Computed values

* VSiTe (P4/nmm, no. 129): r2SCAN+rVV10 ΔHf -0.37 eV/atom
* Cu(001) on YTaO4(−111) (M′-fergusonite structure): r2SCAN+rVV10 with HSE06 band edges Schottky barrier Φn 1.57 eV
* ZrRu2Sb (P4/mmm, no. 123): PET-MAD-S 1.6 (machine-learned potential) lowest Γ-point phonon frequency excluding acoustic modes (imaginary reported as negative) 96.18 cm⁻¹
* MgPb3TeS2Se (P1), at 1.5 GPa: DFT-HSE06 effective mass of electrons 0.26 m_0
* Pt3Pd7 (100) (C2/m, no. 12), 20.6 Å thick: DFT-PBEsol workfunction 5.13 eV
* Pd8AlGe2 (Immm, no. 71): DFT-r2SCAN ε″ (interband, 3 eV) 10, ε″ (interband, 5 eV) 6.1
* MgPb2SnS4 (C2/m, no. 12), using the MgPb2SnSe4 cell parameters: DFT-HSE06 calculated bandgap energy 1.24 eV
* Cs2SrZn2S4 (C2/m, no. 12): HISS (remark: doubtful) hole effective mass (harmonic mean over directions) 0.921 m_0